DFT results

With r2SCAN+rVV10 with HSE06 band edges, we obtain for Cl on S's site in I-Cu2WS4 (space group I-42m) a N_unpaired (q = +1) of 0.00, a N_unpaired (q = 0) of 1 and a N_unpaired (q = -1) of 0.00. Calculations on Ni2VO3(PO4) (space group No. 8) (at T = 300 K) with r2SCAN+U yield a frequency at which the normalised accumulated lattice thermal conductivity reaches 50% of 74 cm-1 and a frequency at which the normalised accumulated lattice thermal conductivity reaches 90% of 185 cm-1. With r2SCAN, we obtain for Ta2NiPt (space group No. 99) a spectral reflectance R(λ) at 450 nm of 58 %, a spectral reflectance R(λ) at 550 nm of 53 %, a spectral reflectance R(λ) at 633 nm of 56 % and a spectral reflectance R(λ) at 650 nm of 56 %. Calculations on PtCo3Al4 (space group No. 123) with HSE06 yield a lowest zone-center optical phonon frequency (negative if imaginary) of 64.43 cm-1. With r2SCAN, we obtain for Ti4NiIr3 (space group No. 139) a d(log moment)/d(log volume) of 9.51 and a bulk modulus of elasticity of 217 GPa. Calculations on Ba2VO4 (space group No. 139) with HSE06 yield a bulk elastic modulus of 99 GPa. Calculations on Pd7Se2(001) (P21/c) on top of LiCoO2(10-14) (R-3m) with r2SCAN+rVV10 (remark: this method failed a lab check: work of separation) yield a work per unit area to separate the interface into two free surfaces of 1.39 J m-2. Calculations on a neutral Sc vacancy (site 5 of 5) in Sc12GaAl3 (space group P4/mmm) (32-atom cell) with r2SCAN+SOC yield a density of states within about 0.4 eV of the Fermi energy of 1.236 states/eV per atom. Calculations on Dy2TiO5 (space group Pnma) with r2SCAN yield a m_h* along b of 1.4 m_e and a c-axis hole effective mass of 1.4 m_e. With r2SCAN, we obtain for a random alloy of NbFe0.25Rh0.75P (space group Pnma) an average volume per atom of 14 Å³/atom. Calculations on the RbYS2(10-11) (R-3m)/Sm2O2S(01-11) (P-3m1) interface with r2SCAN+rVV10 with HSE06 band edges (remark: 4f levels left out) yield a valence band step from Sm2O2S to RbYS2 of 0.30 eV and a conduction band step from Sm2O2S to RbYS2 of -0.41 eV. Calculations on HfZr2Pd4Sb4 (space group I-42m) with r2SCAN + spin-orbit coupling (remark: The undoped crystal's own electrons and holes change the coefficient by 10 μV/K or more up to 10¹⁸ per cm³ at 600 K and up to 10¹⁹ at 900 K, and the second set's often at heavier doping and lower temperature too. Those values hang on the gap, and on giving electrons and holes the same relaxation time. HSE06 gives these bands a gap of 0.77 eV) yield a σ/τ (undoped, 600 K) of 0.0099 ×10¹⁸ per Ω m s and a σ/τ (undoped, 900 K) of 0.19 ×10¹⁸ per Ω m s. Calculations on Na3CeI4Br2 (space group No. 5) with r2SCAN+U shifted to the HSE06 gap yield a refractive index (589 nm, 47° from c) of 1.75, a refractive index for 589 nm light polarised parallel to the b-axis of 1.76 and a refractive index at 589 nm for light polarized at 26° to a of 1.78. Calculations on K3Tl2AcO6 (space group C2/m) with r2SCAN yield a conduction-band effective mass along b of 0.33 m_e, a conduction-band effective mass at 24° from [101] of 0.34 m_e and a conduction-band effective mass at 18° from [10−1] of 0.49 m_e. Calculations on the (111) facet of VCo3 (space group No. 221) (6.0 Å thick) with PBEsol (remark: doubtful) yield a density of states within about 0.2 eV of the Fermi energy of 1.165 states/eV per atom, a near-E_F spin polarization of -68.23 % and a maximum spin magnetic moment on a single atom of 1.156 μB. With r2SCAN, we obtain for Ga2O3 (space group No. 160) an average Ga Bader charge of 1.98 e and an average O Bader charge of -1.32 e.